Simulation summary

* monoclinic Mn3FeNi3O8 in C2/m, no. 12: PBE+U volume of the conventional unit cell (Z = 2) 319.5 Å³
* CaGaNpCl6 in P-31c: r2SCAN+rVV10 unit cell volume (Z = 2) 538.9 Å³
* monoclinic Zn3STe2 in Cm, no. 8: PBE volume of the unit cell (24 atoms) 627.9 Å³
* tetragonal Ba2Zr2Ni3O8 in I4/mmm, no. 139: PBEsol volume of the unit cell (Z = 2) 407.1 Å³